First-principles data

At the r2SCAN, harmonic level, GaOSc3 (space group Pm-3m) shows a band-edge frequency ratio f_upper/f_lower of the first phononic bandgap calculated with r2SCAN (1 if no gap exists) of 1.25, a r2SCAN ZPE of 44.7 meV atom⁻¹ and a r2SCAN phonon entropy Sph(298 K) of 132.0 J/(mol K).
According to r2SCAN, MnSi2Y (space group Cmcm) has a formation energy relative to the convex hull of 0.0 meV atom⁻¹, a crystal binding energy relative to isolated atoms of 4.82 eV per atom, a DOS at EF of 0.27 per eV per atom, a bare Sommerfeld coefficient of 2.60 mJ/(mol K²) and a D_calc of 4.94 g cm⁻³.
According to r2SCAN, GePtSe (space group Pca21) has a phonon contribution to the entropy (T = 50 K) of 7.2 J/(mol K), a phonon contribution to the entropy (T = 100 K) of 28.5 J/(mol K), a phonon contribution to the entropy (T = 200 K) of 67.5 J/(mol K), a phonon contribution to the entropy (T = 298 K) of 94.5 J/(mol K), a phonon contribution to the entropy (T = 600 K) of 144.9 J/(mol K) and a phonon contribution to the entropy (T = 1000 K) of 182.7 J/(mol K).
At the r2SCAN level, MgNiRh2 (space group I-4m2) shows a formation energy relative to the convex hull of 105 meV atom⁻¹, a crystal binding energy relative to isolated atoms of 4.46 eV per atom, a DOS at EF of 0.91 per eV per atom, a bare Sommerfeld coefficient of 8.56 mJ/(mol K²) and a D_calc of 8.95 g cm⁻³.
At the PBEsol+DMFT level, Au2Ni (space group Cmmm) (Amm2 order) shows an electronic heat capacity coefficient of 11.283 mJ/(mol K²).
According to PBEsol+DMFT, CMn6N2 (space group P-31m) (at 10 GPa) has an electronic heat capacity coefficient of 103.05 mJ/(mol K²).
According to PBEsol+DMFT, Hf2MoSi6 (space group C222) has an electronic heat capacity coefficient of 5.364 mJ/(mol K²).
According to r2SCAN, Eu3Lu2O14Sb3 (space group R-3m) has a formation energy relative to the convex hull of 3 meV atom⁻¹, a crystal binding energy relative to isolated atoms of 5.59 eV per atom, a DOS at EF of 0.70 per eV per atom, a bare Sommerfeld coefficient of 36.3 mJ/(mol K²), a D_calc of 7.84 g cm⁻³ and a ΔHf (incl. SOC) of -2.739 eV per atom.
According to PBEsol, nickel germanide (NiGe) (space group P213) has a frequency of the lowest Γ-point optical mode (negative values denote imaginary frequencies) of 80.83 cm^-1, a mean coefficient of linear thermal expansion at T = 300 K of 16.82 ppm/°C, a Grüneisen γ(300 K) of 2.492, a Cp at 300 K of 49.94 J/(mol K) and an entropy at 298.15 K of 70.70 J/(mol K).
According to r2SCAN, GaNi6Zr (space group P4/mmm) has a formation energy relative to the convex hull of 8 meV atom⁻¹, a crystal binding energy relative to isolated atoms of 4.91 eV per atom, a DOS at EF of 0.53 per eV per atom, a bare Sommerfeld coefficient of 10.00 mJ/(mol K²) and a D_calc of 8.93 g cm⁻³.
According to r2SCAN, PdPt4Cu (space group P4/mmm) has a formation energy relative to the convex hull of 47 meV atom⁻¹, a crystal binding energy relative to isolated atoms of 5.18 eV per atom, a DOS at EF of 1.42 per eV per atom, a bare Sommerfeld coefficient of 20.04 mJ/(mol K²), a D_calc of 18 g cm⁻³ and a ΔHf (incl. SOC) of -0.064 eV per atom.
At the r2SCAN+rVV10 level, Sr3P2 (space group Ia-3) shows a phonon contribution to the entropy (T = 50 K) of 23.5 J/(mol K), a phonon contribution to the entropy (T = 100 K) of 68.0 J/(mol K), a phonon contribution to the entropy (T = 200 K) of 137.5 J/(mol K), a phonon contribution to the entropy (T = 298 K) of 184.0 J/(mol K), a phonon contribution to the entropy (T = 600 K) of 268.5 J/(mol K) and a phonon contribution to the entropy (T = 1000 K) of 332.0 J/(mol K).
According to r2SCAN, Al3CuTi2 (space group R-3m) has a formation energy relative to the convex hull of 0.0 meV atom⁻¹, a crystal binding energy relative to isolated atoms of 4.45 eV per atom, a DOS at EF of 0.40 per eV per atom, a bare Sommerfeld coefficient of 5.70 mJ/(mol K²) and a D_calc of 4.40 g cm⁻³.
At the r2SCAN level, IrLa4Pt (space group C2/m) shows a formation energy relative to the convex hull of 22 meV atom⁻¹, a crystal binding energy relative to isolated atoms of 5.53 eV per atom, a DOS at EF of 0.94 per eV per atom, a bare Sommerfeld coefficient of 13.32 mJ/(mol K²), a D_calc of 8.16 g cm⁻³ and a ΔHf (incl. SOC) of -0.762 eV per atom.
According to r2SCAN, Cu8Mg3Zr (space group P3m1) has a formation energy relative to the convex hull of 3 meV atom⁻¹, a crystal binding energy relative to isolated atoms of 3.64 eV per atom, a DOS at EF of 0.56 per eV per atom, a bare Sommerfeld coefficient of 15.8 mJ/(mol K²) and a D_calc of 6.57 g cm⁻³.
According to r2SCAN, La3Os2O10 (space group C2/m) has a constant-volume heat capacity at 50 K of 58 J/(mol K), a constant-volume heat capacity at 100 K of 132 J/(mol K), a constant-volume heat capacity at 200 K of 237 J/(mol K), a constant-volume heat capacity at 298 K of 292 J/(mol K), a constant-volume heat capacity at 600 K of 350 J/(mol K) and a constant-volume heat capacity at 1000 K of 364 J/(mol K).